Computed values

compound & symmetry & theory & result \\
\hline
Ni2 Pt3 & R-3m & r2SCAN meta-GGA & E_above_hull 0.0 meV atom⁻¹; cohesive energy per atom 5.40 eV per atom; DOS at the Fermi level 0.47 per eV per atom; band value of the electronic specific heat coefficient 5.50 mJ/(mol K²); volumetric mass density 16.85 g/cm³; formation energy per atom including spin-orbit coupling -0.113 eV per atom \\
Ba3 Ga2 & P63/m & r2SCAN meta-GGA & E_above_hull 63 meV atom⁻¹; cohesive energy per atom 2.70 eV per atom; DOS at the Fermi level 0.61 per eV per atom; band value of the electronic specific heat coefficient 7.20 mJ/(mol K²); volumetric mass density 4.62 g/cm³ \\
Sr2Pd4Ga3Sb & P-4m2 & r2SCAN meta-GGA & E_above_hull 99 meV atom⁻¹; cohesive energy per atom 3.87 eV per atom; DOS at the Fermi level 0.37 per eV per atom; band value of the electronic specific heat coefficient 8.7 mJ/(mol K²); volumetric mass density 7.45 g/cm³; formation energy per atom including spin-orbit coupling -0.759 eV per atom \\
Co7 Ir3 & Amm2 & r2SCAN meta-GGA & E_above_hull 53 meV atom⁻¹; cohesive energy per atom 5.39 eV per atom; DOS at the Fermi level 0.92 per eV per atom; band value of the electronic specific heat coefficient 21.7 mJ/(mol K²); volumetric mass density 13.59 g/cm³; formation energy per atom including spin-orbit coupling 0.049 eV per atom \\
Mg2Pt4Al3 & Cmce & r2SCAN meta-GGA & E_above_hull 69 meV atom⁻¹; cohesive energy per atom 5.06 eV per atom; DOS at the Fermi level 0.32 per eV per atom; band value of the electronic specific heat coefficient 6.75 mJ/(mol K²); volumetric mass density 10.28 g/cm³; formation energy per atom including spin-orbit coupling -0.924 eV per atom \\
Ca1 Ga1 Si1 Zn2 & I-4m2 & r2SCAN meta-GGA & E_above_hull 89 meV atom⁻¹; cohesive energy per atom 2.80 eV per atom; DOS at the Fermi level 0.21 per eV per atom; band value of the electronic specific heat coefficient 2.40 mJ/(mol K²); volumetric mass density 4.90 g/cm³ \\
EuIn4 & C2/m & r2SCAN meta-GGA & E_above_hull 0.0 meV atom⁻¹; cohesive energy per atom 2.76 eV per atom; DOS at the Fermi level 0.37 per eV per atom; band value of the electronic specific heat coefficient 4.40 mJ/(mol K²); volumetric mass density 7.30 g/cm³ \\
Au2 Ba8 Pd1 Rh1 & P2/m & r2SCAN meta-GGA & E_above_hull 0.0 meV atom⁻¹; cohesive energy per atom 3.19 eV per atom; DOS at the Fermi level 0.47 per eV per atom; band value of the electronic specific heat coefficient 13.2 mJ/(mol K²); volumetric mass density 5.13 g/cm³; formation energy per atom including spin-orbit coupling -0.462 eV per atom \\